| Crystal | Space group | Case | Functional | Remark | Result | measured |
|---|---|---|---|---|---|---|
| BaBS3 | P1 | - | r²SCAN+rVV10 and r²SCAN | signs depend on the cell's orientation | piezoelectric stress coefficient (e21) 0.04 C/m²; piezoelectric stress coefficient (e22) -0.04 C/m²; piezoelectric stress coefficient (e23) -0.01 C/m²; piezoelectric stress coefficient (e24) 0.07 C/m²; piezoelectric stress coefficient (e25) -0.36 C/m²; piezoelectric stress coefficient (e26) -0.02 C/m² | - |
| GeAsSe(001) (Pnna) on top of SrO(100) (Fm3̄m) | - | - | r²SCAN+rVV10 | - | work of separation 0.352 J/m²; shortest distance across 3.30 Å; interface dipole 0.433 eV | - |
| Hf₂MnZn | P4/mmm, no. 123 | - | r2SCAN | - | electrons per atom (filled shells, Hf 5d) 3.3; band centre from the Fermi level (filled shells, Hf 5d) -2.01 eV; electrons per atom (filled shells, Mn 3d) 5.7; band centre from the Fermi level (filled shells, Mn 3d) -2.42 eV; electrons per atom (filled shells, Zn 3d) 9.9; band centre from the Fermi level (filled shells, Zn 3d) -7.36 eV | - |
| BaF2 | P63/mmc | - | r2SCAN | elastically unstable | density 5.77 g/cm³ | BaF2 (Fm-3m): density = 4.9 g/cm³ (single crystal, Ce-activated) |
| KCdTiCl₆ | C2/c, no. 15 | - | r²SCAN+U+rVV10 | - | mean spins with what they induce (Ti) 1 μB | - |
| Al₇BN₈ | Cm, no. 8 | neutral vacant Al site (Va(Al)), 4b lattice site, (x, y, z) = (0.34, 0.24, 0.17), Al-rich chemical potential limit | r2SCAN | - | formation energy 8.20 eV | - |
| Mg₂Cd₂TeSe₃ | C2, no. 5 | - | r²SCAN and r²SCAN+rVV10 | signs depend on the cell's orientation | electrons' part of the Pockels coefficient (r61) -1.80 pm/V; electrons' part of the Pockels coefficient (r43) 1.85 pm/V; electrons' part of the Pockels coefficient (r32) 1.85 pm/V; electrons' part of the Pockels coefficient (r12) -1.80 pm/V; electrons' part of the Pockels coefficient (r41) 1.16 pm/V; electrons' part of the Pockels coefficient (r52) 1.16 pm/V | - |
| Ru₂NiSi₂ | I4mm, no. 107 | - | r2SCAN | - | formation energy -0.45 eV per atom | - |
| LaAgOTe | P4/nmm, no. 129 | N atom occupying a Te lattice site (N(Te)), Δμ at the growth limit of lowest defect ΔHf | r²SCAN with HSE06 band edges | - | formation energy with Fermi level at valence band top (charge 0) 4.76 eV; formation energy with Fermi level at valence band top (charge -1) 4.78 eV | - |
| La3RuSn | Pm-3m | - | PET-OMat-S (machine-learned potential) | without LO-TO splitting | highest zone-center phonon frequency 121 cm⁻¹ | - |
| stillwellite-type PrGeBO₅ | P3₁, no. 144 | - | r2SCAN | - | bulk modulus 148 GPa | - |
| PbMnNpO5 | P-1 | - | r²SCAN+U | - | magnetisation 0.56 T | - |
| YPO | Pnma, no. 62 | - | r2SCAN | - | mean Bader basin volume (Y) 12.8 Å³; mean Bader basin volume (P) 17.3 Å³; mean Bader basin volume (O) 13.5 Å³ | - |
| Tl₂MnAcCl₈ | P1̄, no. 2 | - | HSE06 | - | sizes of the largest moments within atomic spheres (Mn) 3.69 μB | - |
| MnPt₇ | Fm3̄m, no. 225 | - | r2SCAN | - | strongest Raman line efficiency 0 ×10⁻⁹ per cm per sr; total Raman efficiency 0 ×10⁻⁹ per cm per sr | - |
| Ge(SeO3)2 | Pa-3 | - | r2SCAN | - | highest phonon frequency 873 cm-1; mean phonon frequency 402 cm-1; Debye temperature of the mean phonon frequency 771 K; widest phonon gap 95 cm-1; zero point energy 74.7 meV/atom; isochoric specific heat at 298 K 0.495 J/(g K) | - |
| GaPTeS₃ | P1, no. 1 | - | r²SCAN+rVV10 | - | elastic constant (C44) 28.2 GPa; elastic constant (C55) 31.3 GPa; elastic constant (C66) 16.3 GPa; elastic constant (C14) 2.6 GPa; elastic constant (C15) -2.8 GPa; elastic constant (C16) -0.6 GPa | - |
| Cs2Hg2I4Br2·H2O | Pc | - | r²SCAN+rVV10 | - | mean Bader charge (Cs) 0.84 e; mean Bader charge (Hg) 0.51 e; mean Bader charge (O) -1.22 e; mean Bader charge (H) 0.58 e; mean Bader charge (I) -0.36 e; mean Bader charge (Br) -0.60 e | - |
| ScHfAg | Cmcm, no. 63 | - | r2SCAN | - | theoretical band gap with spin-orbit coupling 0.00 eV | - |
| EuCa₂Ga₄ | Immm, no. 71 | - | PBEsol | - | theoretical band gap 0.00 eV | - |
| Ti₂PdIn | P4/mmm, no. 123 | - | r2SCAN | - | reflectance (450 nm) 48 %; reflectance (550 nm) 49 %; reflectance (633 nm) 50 %; reflectance (650 nm) 51 % | - |
| Na₃AuIn₃O₈ | C2/m, no. 12 | - | r²SCAN shifted to the HSE06 gap | - | theoretical onset above band gap 0.39 eV; onset of direct absorption at 10 per μm 2.16 eV; direct absorption at 589 nm 0.00 per μm; efficiency of an ideal solar cell 0.5 μm thick by direct absorption 10.7 % | - |
| KAg₂MoCl₈ | P1̄, no. 2 | - | r²SCAN+U+rVV10 | - | spin polarisation of current 96 % | - |
| AgCoCrF6 | P-31c | - | r²SCAN+U and HSE06 | - | electronic permittivity 2.39; ionic permittivity 3.09; refractive index 1.55; birefringence 0.055; reflectance below the gap 0.046; electronic polarisability 9.38 Å³ per formula unit | - |
| NbMoS₂Se₂ | Imm2, no. 44 | neutral vacant Nb site (Va(Nb)) (next to 4 S and 2 Se), supercell size: 24 atoms | LDA | - | density of states within about 0.4 eV of the Fermi level 0.275 states/eV per atom | - |
| Y₂S₃ | P6₃/m, no. 176 | - | r2SCAN | - | shear modulus 27 GPa; Young's modulus 67 GPa | - |
| Ca₄AsI₅ | C2/m, no. 12 | - | r²SCAN+rVV10 | - | field gradient Vzz (As) -0.77 ×10²¹ V/m²; field gradient's asymmetry (As) 0.80; quadrupole coupling size (As) 5.80 MHz; highest NQR line (As) 3.19 MHz | - |
| C8H12N2O6 | P21/c | - | r²SCAN+rVV10 shifted to the HSE06 gap | - | onset of direct absorption at 1 per μm 5.13 eV; theoretical onset above band gap 0.00 eV; onset of direct absorption at 10 per μm 6.00 eV; direct absorption at 589 nm 0.00 per μm; efficiency of an ideal solar cell 0.5 μm thick by direct absorption 0.0 % | - |
| (1 1 0) Y₅Ga₃ surface | C2/m, no. 12 | outermost layer Y₂Ga₂, subsurface Y | r2SCAN | - | work function 3.33 eV | - |
| Na₂Sn₂Se₅ | Pbca, no. 61 | - | HSE06 | - | theoretical band gap 1.95 eV | - |
| α-PbO2 | Pbcn | - | HSE06 | - | theoretical band gap 0.20 eV | PbO2 (β, P42/mnm): optical gap = 1.7 eV |
| NbAs | I4₁md, no. 109 | -1% biaxial strain parallel to (110) | PBEsol | - | lowest optical phonon at the zone centre (negative if imaginary) 151.3 cm⁻¹ | - |